DFT results

## IrSrO3 in C2/c, #15
r2SCAN results
C_abs/V of a small sphere in water (400–700 nm): 20 μm²/μm³
C_abs/V of a small sphere in water (700–1350 nm): 10 μm²/μm³

## Rh3ScLa2Sb4 in P-4m2, #115
r2SCAN results
C_abs/V of a small sphere in water (400–700 nm): 15 μm²/μm³
C_abs/V of a small sphere in water (700–1350 nm): 7.3 μm²/μm³

## CuZr2Mg in P4mm, #99
r2SCAN results
C_abs/V of a small sphere in water (400–700 nm): 16 μm²/μm³
C_abs/V of a small sphere in water (700–1350 nm): 4.0 μm²/μm³

## Ag2NbZrGe4 in P4mm, #99
r2SCAN results
C_abs/V of a small sphere in water (400–700 nm): 12 μm²/μm³
C_abs/V of a small sphere in water (700–1350 nm): 3.1 μm²/μm³

## FeCoPt2 in I4/mmm
r2SCAN results
C_abs/V of a small sphere in water (400–700 nm): 11 μm²/μm³
C_abs/V of a small sphere in water (700–1350 nm): 4.5 μm²/μm³

## Ga2Rh4FeMg in P4/mmm, #123
r2SCAN results
C_abs/V of a small sphere in water (400–700 nm): 12 μm²/μm³
C_abs/V of a small sphere in water (700–1350 nm): 4.7 μm²/μm³

## Fe2Lu in P6_3/mmc, #194
r2SCAN results
C_abs/V of a small sphere in water (400–700 nm): 15 μm²/μm³
C_abs/V of a small sphere in water (700–1350 nm): 5.3 μm²/μm³

## Cu2PdZr in Pmmn, #59
r2SCAN results
C_abs/V of a small sphere in water (400–700 nm): 12 μm²/μm³
C_abs/V of a small sphere in water (700–1350 nm): 5.8 μm²/μm³

## Zn3AgCa4 in Pmm2, #25
r2SCAN results
C_abs/V of a small sphere in water (400–700 nm): 42 μm²/μm³
C_abs/V of a small sphere in water (700–1350 nm): 4.1 μm²/μm³

## Rh4ZrCa3 in P4/mmm, #123
r2SCAN results
C_abs/V of a small sphere in water (400–700 nm): 26 μm²/μm³
C_abs/V of a small sphere in water (700–1350 nm): 5.9 μm²/μm³

## BiCu3 in P-3m1, #164
r2SCAN+rVV10 results
C_abs/V of a small sphere in water (400–700 nm): 23 μm²/μm³
C_abs/V of a small sphere in water (700–1350 nm): 3.6 μm²/μm³

## SnAg2Ba in R-3m, #166
r2SCAN results
C_abs/V of a small sphere in water (400–700 nm): 26 μm²/μm³
C_abs/V of a small sphere in water (700–1350 nm): 5.3 μm²/μm³

## TaTi4N4 in I4/m, #87
r2SCAN results
C_abs/V of a small sphere in water (400–700 nm): 18 μm²/μm³
C_abs/V of a small sphere in water (700–1350 nm): 3.7 μm²/μm³

## Ru2NpGd in P4/mmm, #123
r2SCAN results
C_abs/V of a small sphere in water (400–700 nm): 12 μm²/μm³
C_abs/V of a small sphere in water (700–1350 nm): 4.7 μm²/μm³

## ZnRu2Nb in P4/mmm, #123
r2SCAN results
C_abs/V of a small sphere in water (400–700 nm): 5.9 μm²/μm³
C_abs/V of a small sphere in water (700–1350 nm): 4.4 μm²/μm³

## Y2GeSi in P21/m
r2SCAN results
C_abs/V of a small sphere in water (400–700 nm): 12 μm²/μm³
C_abs/V of a small sphere in water (700–1350 nm): 7.5 μm²/μm³